crystal, symmetry, functional, remark, result, experimental value
rhombohedral Pt3Te8, R-3, "r2SCAN+rVV10, harmonic", -, "top of the phonon spectrum by r2SCAN 164 cm⁻¹; vibrational entropy at 298 K by r2SCAN 484 J/(mol K); most imaginary phonon (negative, or 0 if there is none) by r2SCAN 0 cm⁻¹; root-mean-square displacement of Te along one axis at 0 K by r2SCAN 0.0382 Å; mean frequency of Te's vibrations by r2SCAN 106 cm⁻¹; mean force constant of Te by r2SCAN 94 N/m", -
tetragonal MnPd14Ti, P4/mmm, r2SCAN meta-GGA, -, energy above hull 20 meV/atom; cohesive energy 4.36 eV/atom; states at Fermi level 0.88 per eV per atom; unenhanced Sommerfeld coefficient 33.1 mJ/(mol K²); density 11.11 g/cm³, -
orthorhombic Hf6NiRu5, Immm, r2SCAN meta-GGA, -, energy above hull 43 meV/atom; cohesive energy 6.95 eV/atom; states at Fermi level 0.23 per eV per atom; unenhanced Sommerfeld coefficient 6.4 mJ/(mol K²); density 13.51 g/cm³; formation energy with spin-orbit coupling -0.770 eV/atom, -
monoclinic Ba2Pt6SbSn, C2/m, r2SCAN meta-GGA, -, energy above hull 38 meV/atom; cohesive energy 5.12 eV/atom; states at Fermi level 0.39 per eV per atom; unenhanced Sommerfeld coefficient 9.1 mJ/(mol K²); density 11.63 g/cm³; formation energy with spin-orbit coupling -0.680 eV/atom, -
tetragonal CoLa2P3Rh4, P-4m2, r2SCAN meta-GGA, -, energy above hull 73 meV/atom; cohesive energy 5.50 eV/atom; states at Fermi level 0.57 per eV per atom; unenhanced Sommerfeld coefficient 13.5 mJ/(mol K²); density 8.25 g/cm³, -
hexagonal CaLiSn, P-6m2, r2SCAN meta-GGA, -, energy above hull 0.0 meV/atom; cohesive energy 2.95 eV/atom; states at Fermi level 0.34 per eV per atom; unenhanced Sommerfeld coefficient 2.40 mJ/(mol K²); density 3.67 g/cm³; formation energy with spin-orbit coupling -0.643 eV/atom, -
tetragonal GeTiY, P4/nmm, PBEsol+DMFT, -, electronic heat capacity coefficient γ 8.313 mJ/(mol K²), -
tetragonal NbW3, P4/mmm, DFT (PBEsol), -, lowest optical phonon at the zone centre (negative if imaginary) 151.5 cm⁻¹; mean linear thermal expansion coefficient at 300 K 4.537 10⁻⁶/K; thermal expansion coefficient across the c axis at 300 K 4.545 10⁻⁶/K; thermal expansion coefficient along the c axis at 300 K 4.521 10⁻⁶/K; mean Grüneisen parameter at 300 K 1.603; heat capacity at constant pressure at 300 K 95.68 J/(mol K), -
Mn2B, I4/mcm, PBEsol+DMFT, -, electronic heat capacity coefficient γ 7.446 mJ/(mol K²), Mn2B (phase not stated): Sommerfeld coefficient = 13.761 mJ/(mol K²)
orthorhombic DyGa4Ni, Cmcm, r2SCAN meta-GGA, -, energy above hull 0.0 meV/atom; states at Fermi level 0.30 per eV per atom; unenhanced Sommerfeld coefficient 4.20 mJ/(mol K²); density 8.29 g/cm³, -
Fe2CuAl3, P4/mmm, PBEsol+DMFT, -, electronic heat capacity coefficient γ 18.228 mJ/(mol K²), -
AuSn in which Co and Bi respectively replace 3 of 10 Au and 1 of 10 Sn atoms, -, r2SCAN meta-GGA, -, volume change on forming from the elements -4.01 %; heat of formation -0.0975 eV/atom; energy above competing phases 0.051 eV/atom, -
monoclinic Ag2Al4Ca3, C2/m, r2SCAN meta-GGA, -, energy above hull 42 meV/atom; cohesive energy 3.25 eV/atom; states at Fermi level 0.41 per eV per atom; unenhanced Sommerfeld coefficient 8.64 mJ/(mol K²); density 3.61 g/cm³, -
monoclinic Ba5Bi4Sr, C2/m, r2SCAN+rVV10, -, energy above hull 75 meV/atom; cohesive energy 3.42 eV/atom; states at Fermi level 0.07 per eV per atom; unenhanced Sommerfeld coefficient 1.6 mJ/(mol K²); density 5.90 g/cm³; formation energy with spin-orbit coupling -1.080 eV/atom, -
Mn3Co, Cmcm, r2SCAN meta-GGA, -, energy above hull 64 meV/atom; cohesive energy 3.71 eV/atom; states at Fermi level 0.46 per eV per atom; unenhanced Sommerfeld coefficient 4.32 mJ/(mol K²); density 7.21 g/cm³, -
orthorhombic Si6TiV2, C222, r2SCAN meta-GGA, -, energy above hull 13 meV/atom; cohesive energy 5.15 eV/atom; states at Fermi level 0.32 per eV per atom; unenhanced Sommerfeld coefficient 6.84 mJ/(mol K²); density 4.53 g/cm³, -
monoclinic AgBaMoP3, Pm, "PET-MAD, harmonic, at constant volume, on a structure that the potential relaxed and DFT didn't", -, harmonic heat capacity at 298 K by a learned potential 135.6 J/(mol K), -
monoclinic Nb9Zr2, C2/m, PBEsol+DMFT, -, electronic heat capacity coefficient γ 40.36 mJ/(mol K²), -
amorphous Nb36W36Ta28 oxide, -, r2SCAN+rVV10, a learned potential made the glass; the cells have voids, vibrational entropy at 300 K 2.50 k_B per atom; zero-point energy 73.0 meV/atom, -
cubic Au2ZnZr, Fm-3m, r2SCAN meta-GGA, -, energy above hull 0.0 meV/atom; cohesive energy 4.01 eV/atom; states at Fermi level 0.38 per eV per atom; unenhanced Sommerfeld coefficient 3.60 mJ/(mol K²); density 12.86 g/cm³; formation energy with spin-orbit coupling -0.530 eV/atom, -
HfTe4, P4/mcc, first-order quasi-harmonic phonons in HSE06 (with r2SCAN's k-mesh correction), -, Reuss bulk modulus at 300 K by HSE06 28.9 GPa; mean linear thermal expansion from 300 to 1000 K by HSE06 11.7 10⁻⁶/K; mean linear thermal expansion at 300 K by HSE06 11.8 10⁻⁶/K; mean Grüneisen parameter at 300 K by HSE06 0.83; heat capacity at constant pressure at 300 K by HSE06 123.0 J/(mol K); thermal pressure coefficient at 300 K by HSE06 1.05 MPa/K, -
ZrPd2Co, P4/mmm, PBEsol+DMFT, -, electronic heat capacity coefficient γ 21.648 mJ/(mol K²), -
tetragonal Ga3Ti5, I4/mcm, r2SCAN meta-GGA, -, energy above hull 0.0 meV/atom; cohesive energy 4.50 eV/atom; states at Fermi level 0.47 per eV per atom; unenhanced Sommerfeld coefficient 8.80 mJ/(mol K²); density 5.75 g/cm³, -
monoclinic CoIr6Pt, C2/m, r2SCAN meta-GGA, -, energy above hull 69 meV/atom; cohesive energy 6.61 eV/atom; states at Fermi level 0.94 per eV per atom; unenhanced Sommerfeld coefficient 17.68 mJ/(mol K²); density 20.88 g/cm³; formation energy with spin-orbit coupling 0.031 eV/atom, -